Simulation summary

Within r2SCAN with spin–orbit coupling, Al3Fe4V2 [P-3m1, no. 164] is found to have an orbital moments (spins along a, V) of -0.002 μB.